tetragonal Ga2SiTe (I-42d) by an optimally tuned hybrid (PBE-based) → tuned amount of Fock exchange in the short range 23.1 %, Wannier spread Ω of the orbital used for tuning 2.73 Å²
Cs2HgSiTe4 (C2) by an optimally tuned hybrid (PBE-based) → tuned amount of Fock exchange in the short range 33.0 %, Wannier spread Ω of the orbital used for tuning 7.66 Å²
monoclinic Mg2As2O7 (P2_1/c) by an optimally tuned hybrid (PBE-based) → tuned amount of Fock exchange in the short range 32.9 %, Wannier spread Ω of the orbital used for tuning 0.85 Å²